Calculated properties

We ran r2SCAN+rVV10 on Cs2ZnSe2 in Ibam and found that its mean electron effective mass is 0.26 electron masses. We ran r2SCAN shifted to the HSE06 gap on SrZrWO6 in P-31c and found that its refractive index at long wavelengths is 1.99, its electronic permittivity is 3.97, its refractive index at 589 nm is 2.04, its birefringence at long wavelengths is 0.113, its birefringence at 589 nm is 0.124 and its Abbe number is 29. We ran HSE06 hybrid DFT on CsLiGa2S4 in I-4, no. 82 and found that its computed band gap is 3.18 eV. When Na2TlGa3I6 in C2/m, no. 12 is calculated with r2SCAN+rVV10, the computed least direct gap is 2.18 eV and the computed band gap with spin-orbit coupling is 2.02 eV. When Rb2LuScS4 in P-3m1, no. 164 (at T = 300 K) is calculated with r2SCAN+rVV10, the median free path (heat carriers) is 22 nm, the median speed (heat carriers) is 2.2 km/s and the median lifetime (heat carriers) is 12 ps. We ran r2SCAN meta-GGA on CaAu2Ge2 in I4/mmm, no. 139 and found that its colour CIELAB (L*) is 73, its colour CIELAB (a*) is -2, its colour CIELAB (b*) is -8 and its colour CIELAB (C*) is 9. We ran r2SCAN meta-GGA on Mn2FeSn3 in Cmmm, no. 65 and found that its computed band gap with spin-orbit coupling is 0.00 eV. When niobyl phosphate in I-4m2, no. 119 is calculated with r2SCAN meta-GGA, the net magnetic moment is 0.00 μB per atom. When Sr3Au2Sn2 in C2/m is calculated with r2SCAN meta-GGA, the nearest neighbours (Au–Sn) is 2.82 Å and the nearest neighbours (Sr–Au) is 3.22 Å. We ran r2SCAN+rVV10 with HSE06 band edges on an Ag dopant on a Cd site in cadmium selenide in P63mc, no. 186 (growth environment in which the defect forms most readily, lattice site 2b (1/3, 2/3, 0.25)) (remark: further charges may be stable) and found that its formation energy with Fermi level at valence band top (charge +2) is 1.65 eV, its formation energy with Fermi level at valence band top (charge +1) is 1.29 eV, its formation energy with Fermi level at valence band top (charge 0) is 0.72 eV and its formation energy with Fermi level at valence band top (charge -1) is 1.44 eV. We ran RPA+ on HSE06's orbitals on vacancy-mediated Cl diffusion on the O sublattice in tetragonal strontium titanium oxide (+3 charge state) (remark: The guest and the vacancy have formal charges of one sign, so they may repel, and be kept together only by the definition; this method missed its lab check) and found that its migration barrier (in all three dimensions) is 0.61 eV. We ran MS-B86bl on Ag2Zn3 in R-3m, no. 166 and found that its volume is 15.3 Å³ per atom. When LaCoNiAs2 in P4/nmm, no. 129 is calculated with SOGGA, the formation energy is -0.90 eV per atom. When an Y vacancy in NaYRuH6 in F-43m, no. 216 is calculated with r2SCAN with HSE06 band edges (remark: further charges may be stable), the unpaired electrons (charge +3) is 0.00, the unpaired electrons (charge +2) is 1, the unpaired electrons (charge +1) is 0.00, the unpaired electrons (charge 0) is 1, the unpaired electrons (charge -1) is 0.00 and the unpaired electrons (charge -3) is 0.00. We ran r2SCAN meta-GGA on the (010) surface of LaNiSi2 in Cmcm (ending in half a plane of La over Ni) and found that its work function is 1.67 eV. We ran r2SCAN+rVV10 on C10H12MnN2O6 in C2/c, no. 15 and found that its energy above hull is 132 meV/atom, its cohesive energy is 4.94 eV/atom and its density is 2.02 g/cm³. We ran r2SCAN meta-GGA on the (010) surface of LiTlZnSe2 in C2/m (4.1 Å film) and found that its computed smallest direct gap is 2.867 eV. When CdI2-type germanium(IV) sulfide is calculated with r2SCAN+rVV10, the formation energy is -0.29 eV per atom. Experiment gives GeS2 (phase not stated) a formation enthalpy of -125.4 kJ/mol (298 K). We ran r2SCAN+rVV10 on TiN(100) [Fm-3m]/Mo3Ge(100) [Pm-3n] and found that its work of separation is 2.57 J/m², its shortest distance across is 2.00 Å and its contact potential is -1.09 eV. We ran r2SCAN+rVV10 on lithium indium telluride in R-3m, no. 166 and found that its net magnetic moment is 0.00 μB per atom. When SrAuIn2Ge in I4mm, no. 107 is calculated with HSE06 hybrid DFT, the bulk modulus is 58 GPa. When ZnAl2Te4 in P-42m is calculated with DFT (PBEsol), the lowest optical phonon at the zone centre (negative if imaginary) is 59.16 cm⁻¹, the mean lattice thermal conductivity at 300 K is 5.713 W/(m K), the lattice thermal conductivity across the c axis at 300 K is 6.190 W/(m K), the lattice thermal conductivity along the c axis at 300 K is 4.757 W/(m K) and the mean lattice thermal conductivity at 300 K with a single isotope of each element is 5.902 W/(m K). When Tl2Cu2SnTe4 in Fmm2, no. 42 is calculated with HSE06 hybrid DFT, the computed least direct gap is 0.99 eV, the computed band gap with spin-orbit coupling is 0.67 eV, the density is 7.31 g/cm³ and the energy above competing phases is 9 meV/atom. We ran r2SCAN+U on Mn3CrP6Te2O24 in P1, no. 1 and found that its computed band gap is 1.29 eV.